Computed values

IrNa2O3 in No. 12
functional: DFT-LDA
total spin moment per formula unit: 0.99 μB

Ni3Pt in No. 187
functional: DFT (PBEsol)
remark: another spin order may be lower
magnetic moment: 2.49 μB/formula unit

FeMn4O8Zn in No. 216
functional: r2SCAN meta-GGA
remark: another spin order may be lower
net magnetisation: 12.00 μB per formula unit

BaGaGe in No. 194
functional: rev-vdW-DF2
total spin moment per formula unit: 0.00 μB

Al3Ni2Pt in No. 123
functional: r2SCAN meta-GGA
magnetic moment: 0.00 μB per formula unit

Cr2FeSe4 in No. 12
functional: r2SCAN+rVV10
remark: other calculations of this phase find no net moment
magnetic moment per formula unit: 10.00 μB

cubic perovskite BaO3Ru
functional: revPBE
remark: doubtful
magnetic moment: 1.64 μB/formula unit

B2CaO6V in No. 2
functional: PBE+U
net magnetic moment: 1.0 μB per formula unit

La2MgSi2Te2 in No. 156
functional: r2SCAN meta-GGA
total spin moment: 0.00 μB per formula unit

NbS6Zr2 in No. 12
functional: r2SCAN+rVV10
total spin moment: 0.00 μB per formula unit

Ni3Rh in No. 221
functional: r2SCAN meta-GGA
total spin moment: 3.52 μB/formula unit

CaHgBi in P63mc
functional: r2SCAN meta-GGA
total spin moment: 0.00 μB/formula unit

Hf2ITe3 in No. 156
functional: rev-vdW-DF2
magnetic moment: 0.00 μB per formula unit

Ga4Y in No. 74
functional: r2SCAN meta-GGA
magnetic moment: 0.00 μB per formula unit

CoFe3Nb2 in No. 166
functional: DFT (PBEsol)
net magnetisation: 2.51 μB per formula unit

InAlO2 in R-3m
functional: r2SCAN+rVV10
magnetic moment: 0.00 μB/formula unit

C12HgN11O12Rb11S in No. 1
functional: r2SCANh
magnetic moment per formula unit: 0.00 μB

BeH3N in No. 24
functional: r2SCAN meta-GGA
net moment: 0.00 μB/formula unit

Ga3N4Sc in No. 8
functional: r2SCAN+rVV10
magnetic moment: 0.00 μB/formula unit

Mn3Sn in Fm-3m
functional: BLYP
remark: not the ground state
net moment: 6.59 μB/formula unit

As3LiSi2 in No. 9
functional: r2SCAN+D4
total spin moment per formula unit: 0.00 μB

B2Os3SiZr3 in No. 189
functional: r2SCAN meta-GGA
magnetic moment per formula unit: 0.00 μB

Ga2HfO3 in No. 7
functional: r2SCAN meta-GGA
total spin moment: 0.00 μB per formula unit

B1 HRb
functional: r2SCAN meta-GGA
total magnetic moment: 0.00 μB/formula unit